PET-OMat-S (machine-learned potential) gives CaSn2Se3 (I4/mmm) a unit-cell volume of 331.2 Å³ and a number of formula units Z of 2.